{"formula": "PrPt2 (110) (Fd-3m) on top of PbSe (110) (Fm-3m)", "xc": "r2SCAN+rVV10", "shortest interatomic distance across the interface [Å]": 2.76}
{"formula": "Fm-3m Al(111) on R-3m Sb2Te3(0001)", "xc": "r2SCAN+rVV10", "shortest interatomic distance across the interface [Å]": 2.86, "interface dipole [eV]": -0.260}